LaCu2 (space group #191) | r2SCAN+D3 | volume of the conventional unit cell (3 atoms) 60.36 Å³
Y2CoCH2 (space group Immm) | r2SCAN meta-GGA | unit cell volume (Z = 2) 160.8 Å³ | volume per atom 13.40 Å³